compound; space group; case; functional; result
ScHf3C4; Cmmm; -; r²SCAN; magnetic moment per atom 0.0 μB/atom
CaAgGa; C2/m; -; r²SCAN; V/N 22 A^3/atom
(VO)2(SeO3)3; P2_1/c; -; HSE06; calculated band gap Eg 3.3 eV
CsMn3O6; C2/m; -; r²SCAN + SOC; "magnetic anisotropy energy density 0.18 MJ/m³; magnetic anisotropy energy (MAE) 0.058 meV per magnetic atom"
pyrochlore Lu2Ti2O7; -; (001) biaxial strain, ε = +1%; r²SCAN; "lowest zone-centre optic mode frequency (negative when imaginary) -34.93 cm^-1; mean high-frequency relative permittivity 5.480; n∞ (orientational average) 2.341; Δn (ne − no) -0.015"
Sr3Hg2Sb4; C2/m; -; r²SCAN+rVV10; "Sb–Sb nearest-neighbor distance 2.81 Å; NN Hg–Sb separation 2.89 Å; NN Sr–Sb separation 3.29 Å"
AgInTiTe3; P2_1/m; -; r²SCAN+rVV10; Fermi-level density of states 0.098 per eV per atom
InTe (111) with an YGe (010) overlayer; -; -; r²SCAN+rVV10; "separation work 1.58 J/m2; shortest interatomic distance across the interface 3.15 Å; contact potential difference Φ(YGe) − Φ(InTe) -2.45 eV"